compound; space group; case; method; remark; result
CS2; P42/mnm; at 0.5 GPa; PET-OMAD-S+D3(BJ) (machine-learned potential); -; K_0 10 GPa
SrMn(SeO4)2; R-3; -; r2SCAN+U and HSE06; -; "electronic dielectric constant 3.03; ionic dielectric constant 9.00; n 1.74; birefringence δ 0.037; below-bandgap Fresnel reflectance 0.073; electronic polarizability 15.3 Å³ per formula unit"
ordered InAs0.875P0.125; F-43m; P_In, Wyckoff site 16e at 0.13, 0.13, 0.13, growth conditions giving the lowest defect formation energy; r2SCAN+rVV10 with HSE06 band edges; further charges may be stable; defect formation energy E^f for a mid-gap Fermi level 1.13 eV
C4H10O3S; P21/c; -; r2SCAN+rVV10; -; "Bader partial charge averaged over C sites 0.19 e; Bader partial charge averaged over H sites 0.18 e; Bader partial charge averaged over O sites -1.25 e; Bader partial charge averaged over S sites 1.22 e"
TaVNb2W2C6; Amm2; -; DFT-r2SCAN; -; mean separation ⟨d⟩ between vanadium and its 6 closest neighbors 2.184 angstrom
La2Cu; Cmcm; -; DFT-r2SCAN; -; "L* 85; color coordinate a* 0.00; b* value 7; chroma (C*_ab) 7"
RuB2; -; thin (110)-oriented layer, ~7 Å thick, outermost B replaced by P; DFT (LDA); -; work function Φ 5.18 eV
ordered SnTe0.25Se0.5S0.25; P2/m; -; r2SCAN+rVV10; -; "elastic stiffness C11 92.6 GPa; elastic stiffness C12 25.7 GPa; elastic stiffness C13 41.4 GPa; elastic stiffness C22 94.8 GPa; elastic stiffness C23 42.3 GPa; elastic stiffness C33 77.9 GPa"